r²SCAN run on Heusler ScCu2In [Fm-3m], (110) surface, ending in ScCu2In over ScCu2In finished: workfunction = 4.0 eV